Computed values

Calculations on the Y<sub>Ca</sub>-Y<sub>Ca</sub> complex in cubic calcium fluoride with DFT-HSE06 (remark: the host may rearrange around Y_Ca–Y_Ca(0)) yield a binding energy (positive if they attract) (between neutral defects) of 1.10 eV. With DFT-r2SCAN, we obtain for orthorhombic strontium yttrium oxide [Cmcm] a lattice thermal conductivity in its best direction at 300 K by the Boltzmann equation in r2SCAN of 11.31 W/(m K). Calculations on orthorhombic Ta<sub>2</sub>Sc<sub>5</sub>N<sub>8</sub> [Cmcm] with DFT-r2SCAN yield a density of 6.93 g/cm³, an energy above competing phases of 30 meV/atom, a cohesive energy of 6.83 eV/atom and a states at Fermi level of 0.18 per eV per atom. With DFT-HSE06, we obtain for monoclinic GaNaP [C2/m] (carriers: holes) a hole mass in HSE06, in the lightest direction of 0.30 mₑ, a hole mass in HSE06, in the heaviest direction of 1.45 mₑ, an assured density-of-states mass of the holes in HSE06 of 1.19 mₑ, a complexity factor of the holes in HSE06 of 2.7, an assured complexity factor of the holes in HSE06 of 2.7 and a least vertical distance from the holes' band to the next, near its edge, in HSE06 of 0.93 eV. Calculations on hexagonal CaMg<sub>2</sub>BN<sub>3</sub> [P6<sub>3</sub>/mmc] with DFT-r2SCAN yield a lowest optical phonon at the zone centre (negative if imaginary) of 44.97 cm⁻¹. With DFT-r2SCAN, we obtain for MgPtGe [P-62m] a formation energy of -0.6 eV per atom. With DFT-HSE06, we obtain for monoclinic SrBaRb<sub>2</sub>Cl<sub>6</sub> [P2<sub>1</sub>/c] a calculated least direct gap of 6.69 eV and a calculated band gap with spin-orbit coupling of 6.67 eV. With r²SCAN+rVV10, we obtain for the (001) surface of tetragonal InCd<sub>6</sub>Sb<sub>4</sub>I<sub>3</sub> [I-4m2] a surface ionization energy of 5.3 eV. Calculations on orthorhombic Pt<sub>5</sub>Rh<sub>2</sub>Fe<sub>2</sub> [Fmmm] with DFT-r2SCAN yield a calculated band gap with spin-orbit coupling of 0.00 eV. With r²SCAN+rVV10 with HSE06 band edges, we obtain for the point defect Se<sub>Sn</sub> in monoclinic Sn<sub>2</sub>Zr<sub>3</sub>Se<sub>8</sub> [C2/m] (in the growth that favours it most) (remark: further charges may be stable) a formation energy with Fermi level at valence band top (charge +2) of 1.82 eV, a formation energy with Fermi level at valence band top (charge +1) of 1.54 eV and a formation energy with Fermi level at valence band top (charge 0) of 1.18 eV. Calculations on monoclinic In<sub>2</sub>CaSrBaSb<sub>4</sub> [P2<sub>1</sub>/m] (2 + 2 superlattice) with DFT-PBEsol yield a volume of 32 Å³ per atom. Calculations on tetragonal Pd<sub>4</sub>LaP<sub>2</sub> [P4<sub>2</sub>/mnm] with DFT-r2SCAN yield an electrons per atom (filled shells, P 3p) of 3.6 and a band centre from the Fermi level (filled shells, P 3p) of -4.21 eV. Calculations on rhombohedral In<sub>4</sub>ZnP<sub>4</sub>S [R3m] with PET-OMat-S (machine-learned potential) (remark: without LO-TO splitting) yield a highest zone-center phonon of 343 cm⁻¹. Calculations on TiWO4 [P21/c] with DFT-r2SCAN yield a shear modulus of 113 GPa and a Young's modulus of 296 GPa. Calculations on antifluorite diiridium phosphide with DFT-r2SCAN yield a plasma frequency of 7.97 eV, a rms Fermi velocity of 11.7 ×10⁵ m/s and a resistivity times mean free path of 9.15 ×10⁻¹⁶ Ω m². With r²SCAN+rVV10, we obtain for monoclinic NbMn<sub>2</sub>S<sub>6</sub> [C2/m] an elastic constant (C11) of 39.4 GPa, an elastic constant (C12) of 19.9 GPa, an elastic constant (C13) of 43.7 GPa, an elastic constant (C22) of 148 GPa, an elastic constant (C23) of 21.7 GPa and an elastic constant (C33) of 68.5 GPa.